Simulation summary

Q: What does CHGNet 0.3.0 (machine-learned potential) give for VAg (P4/nmm) (at 16 GPa) (remark: doubtful: it relaxed to a cell whose proportions differ from the given one's by over 8%)?
A: The volume is 14.2 Å³ per atom.

Task: estimate the r²SCAN+rVV10 result for Ca2 Rb3 Se6 U1 (No. 12).
Answer: sizes of spin moments (with spin-orbit coupling, U) 1.22 μB

Q: What does DFT (r2SCAN) give for In4 N1 P2 Sb1 (No. 156)?
A: The calculated band gap is 0.00 eV.

Q: What does r²SCAN+SOC give for a neutral vacancy on the gallium sublattice in Al1 Au2 Ga1 Y1 (No. 129) (30-site supercell, all Δμ = 0 relative to the elemental phases) (remark: doubtful: it includes the strain energy of another functional's geometry)?
A: The defect formation energy is 1.57 eV.

Task: estimate the r²SCAN+rVV10 result for the (111) surface of GdIr2Si2 (P4/nmm).
Answer: surface energy 2.11 J/m²

Task: estimate the DFT (r2SCAN) result for the (10-10) surface of U3TiGe5 (P63/mcm).
Answer: surface energy 1.27 J/m²

Task: estimate the DFT (r2SCAN) result for Al3 C3 Ti4 W2 (No. 15).
Answer: energy of formation -0.64 eV per atom

Task: estimate the DFT (r2SCAN) result for Mg1 O9 Zr4 (No. 12).
Answer: rms displacement along one axis at 0 K (Mg) 0.053 Å, rms displacement along one axis at 0 K (Zr) 0.032 Å and rms displacement along one axis at 0 K (O) 0.053 Å

Q: What does DFT (r2SCAN) give for Ca1 P2 Sr1 Zn1 (No. 36) (for T = 300 K)?
A: The frequency below which heat is carried in 100 nm grains (50%) is 62 cm-1 and the frequency below which heat is carried in 100 nm grains (90%) is 177 cm-1.

Task: estimate the DFT (r2SCAN) result for In2 Pd2 Zn1 (No. 164).
Answer: shear modulus 41.0 GPa, Young's modulus 110 GPa, Poisson ratio 0.34, density 9.16 g/cm³, hydrostatic bulk modulus 112 GPa and universal anisotropy index 0.53

Task: estimate the r²SCAN+U result for O8 Sn1 V3 (No. 1).
Answer: shear modulus 99 GPa and Young's modulus 257 GPa

Task: estimate the r²SCAN+rVV10 result for Au1 Ge2 S2 (No. 12).
Answer: permittivity at 633 nm (ε1) 11 and permittivity at 633 nm (ε2) 9.9

Task: estimate the DFT (r2SCAN) result for Ag1 Ti2 Zn3 (No. 123).
Answer: electrons per atom (filled shells, Ti 3d) 3.2, band centre from the Fermi level (filled shells, Ti 3d) -1.45 eV, electrons per atom (filled shells, Ag 4d) 9.9, band centre from the Fermi level (filled shells, Ag 4d) -5.21 eV, electrons per atom (filled shells, Zn 3d) 9.9 and band centre from the Fermi level (filled shells, Zn 3d) -7.35 eV

Q: What does DFT (r2SCAN) give for Br1 C1 N3 Y2 (No. 65)?
A: The electrons per atom (filled shells, Y 4d) is 1.4, the band centre from the valence band top (filled shells, Y 4d) is -2.92 eV, the electrons per atom (filled shells, C 2p) is 1.9, the band centre from the valence band top (filled shells, C 2p) is -6.15 eV, the electrons per atom (filled shells, N 2p) is 4.0 and the band centre from the valence band top (filled shells, N 2p) is -3.40 eV.

Q: What does DFT (PBEsol) give for ScInSe2O8 (P-3m1)?
A: The energy of formation is -1.33 eV per atom.

Q: What does GLLB-SC give for a freestanding sheet of monoclinic gallium telluride (1L)?
A: The mean electron mass is 0.32 electron masses.

Q: What does r²SCAN with spin–orbit coupling give for Cu1 F1 Sr1 Te1 (No. 129)?
A: The undoped conductivity over relaxation time (a, 900 K) is 0.00024 ×10¹⁸ per Ω m s and the undoped conductivity over relaxation time (c, 900 K) is 2.9e-05 ×10¹⁸ per Ω m s.

Q: What does DFT (r2SCAN) give for Al4Ru3O12 (P21/c)?
A: The density is 5.60 g/cm³, the cohesive energy is 5.83 eV/atom and the states at Fermi level is 0.199 per eV per atom.

Q: What does DFT (r2SCAN) give for Ga3 Mg4 Pd1 (No. 25)?
A: The plasma frequency is 5.87 eV, the rms Fermi velocity is 9.00 ×10⁵ m/s, the resistivity times mean free path is 14.1 ×10⁻¹⁶ Ω m², the lowest plasma frequency is 3.60 eV, the highest plasma frequency is 7.17 eV and the resistivity times mean free path along best axis is 10.6 ×10⁻¹⁶ Ω m².

Q: What does DFT-LDA give for a (10-10) film of Zr3Ir2PdAl3 (about 12 Å thick (on the ordered crystal's own axes), with Ti for the outermost Zr)?
A: The work function is 4.00 eV.

Q: What does DFT (r2SCAN) give for Ba2 Ca1 O6 Pa1 (No. 14)?
A: The sizes of spin moments (with spin-orbit coupling, O) is 0.07 μB and the net spin moment (with spin-orbit coupling) is 0.45 μB per formula unit.

Q: What does r²SCAN+rVV10 give for Bi1 Cl4 In1 (No. 15)?
A: The energy above hull is 142 meV/atom, the cohesive energy is 2.85 eV/atom, the density is 3.85 g/cm³ and the formation energy with spin-orbit coupling is -1.032 eV/atom.

Task: estimate the r²SCAN+rVV10 result for CdC2H3PO3·H2O (No. 31).
Answer: energy above hull 140 meV/atom, cohesive energy 4.34 eV/atom and density 3.03 g/cm³

Q: What does MACE-MPA-0 (machine-learned potential) give for Cr1 Mo2 W1 (No. 216)?
A: The shear modulus (Hill average) is 118.3 GPa, the Young's modulus (Hill average) is 316.7 GPa, the elastic constant C11 is 545.4 GPa, the elastic constant C12 is 217.5 GPa, the elastic constant C44 is 94.85 GPa and the Poisson's ratio (Hill average) is 0.339.

Q: What does DFT (r2SCAN) give for Ca2MnCu3Ge4 (P-4m2)?
A: The shear modulus is 36.8 GPa, the Young's modulus is 96.1 GPa, the Poisson ratio is 0.31, the density is 5.81 g/cm³, the hydrostatic bulk modulus is 82.4 GPa and the universal anisotropy index is 0.11.

Q: What does r²SCAN+rVV10 give for a bilayer with In2Se3-tet on top of BiI3?
A: The binding energy is 10.1 meV/Å², the spacing is 3.65 Å and the interface dipole is 0.0175 eV.

Q: What does DFT (r2SCAN) give for lithium on the zinc site adjacent to silver on the zinc site in zincite (zinc oxide)?
A: The transition level above valence band (0/-1) is 0.17 eV and the transition level above valence band (-1/-2) is 1.04 eV.

Task: estimate the DFT (PBEsol) result for a (010) slab of Br1 Fr2 N2 (No. 12) (7.4-Å-thick slab).
Answer: calculated band gap 0.00 eV

Q: What does HSE06 with spin–orbit coupling give for hole carriers in La2 N7 P3 (No. 15)?
A: The Seebeck coefficient at 300 K (doping 1e+18 per cm³) is 608 μV/K, the Seebeck coefficient at 300 K (doping 1e+19 per cm³) is 413 μV/K, the Seebeck coefficient at 300 K (doping 1e+20 per cm³) is 242 μV/K and the Seebeck coefficient at 300 K (doping 1e+21 per cm³) is 128 μV/K.

Q: What does r²SCAN+rVV10 give for Cu2 Rb1 Sb2 Y1 (No. 164)?
A: The field gradient Vzz (Cu) is 5.90 ×10²¹ V/m², the field gradient's asymmetry (Cu) is 0.00, the quadrupole coupling size (Cu) is 31.4 MHz, the highest NQR line (Cu) is 15.7 MHz, the field gradient Vzz (Sb) is -8.47 ×10²¹ V/m² and the field gradient's asymmetry (Sb) is 0.00.

Task: estimate the DFT (r2SCAN) result for Nb2 O8 Sr1 Th1 (No. 82).
Answer: calculated band gap 4.54 eV

Q: What does r²SCAN shifted to the HSE06 gap give for Ba2 F9 Mg2 Rb1 (No. 160)?
A: The refractive index at long wavelengths is 1.51, the electronic permittivity is 2.27, the refractive index at 589 nm is 1.51, the birefringence at long wavelengths is 0.002, the birefringence at 589 nm is 0.002 and the Abbe number is 100.